DFT results

When FePd₈ intermetallic [I4/mmm, tetragonal] (same cell size and shape as FeCo₈) is calculated with DFT (r2SCAN), the mean nearest-neighbor separation is 2.454 angstrom and the average nearest-neighbor distance at the 12-coordinate Pd site is 2.493 angstrom.